First-principles data

I2MoP2V (P-6m2) was studied in rev-vdW-DF2, where its unit cell volume (6 atoms) equals 143.1 Å³.
Within HSE06, Ag2GeS3SeSr (P2) is found to have a conventional cell volume of 378.3 Å³ and a number of formula units Z of 2.